First-principles data

DFT (PBEsol) run on CsRbK2I4 (No. 10) finished: volume of the unit cell (8 atoms) = 379.5 Å³